{"formula": "cadmium selenate (CdSeO4)", "sg": "Pmn21", "case": "evaluated at temperature T = 300 K", "xc": "r²SCAN", "lattice thermal conductivity (a) [W/(m K)]": 1.6, "lattice thermal conductivity (b) [W/(m K)]": 1.7, "lattice thermal conductivity (c) [W/(m K)]": 2.0}